Calculated properties

formula & space group & method & on-site exchange interaction J of the frontier d bands in the constrained random-phase approximation [eV] & ratio (cost of electron transfer between two ions)/(orbital broadening by hopping) & U/W for the frontier d manifold in the constrained random-phase approximation & U_cRPA (frontier d bands) [eV] \\
\hline
Ca3RuO6 & P21/c & constrained RPA (on r²SCAN's bands without spin) & 0.21 & 2.53 & 2.69 & 2.5 \\